DFT results

formula, space group, method, result
Au2 Ga1 Ti3, "P4/mmm, no. 123", DFT (r2SCAN), volume of the conventional unit cell 98.94 Å³; number of atoms in the cell 6; volume per atom 16.49 Å³
Cu4 La1 Pd1, "R3m, no. 160", DFT (PBEsol), "unit cell volume (hexagonal axes, Z = 3) 279.8 Å³"
As1 Cs1 Si1 Te1, "P63mc, no. 186", DFT (r2SCAN), unit cell volume 808.1 Å³; number of formula units Z 6; volume per atom 33.67 Å³
VTe4, C2/c, r²SCAN+D3(BJ), volume of the conventional unit cell (40 atoms) 1157 Å³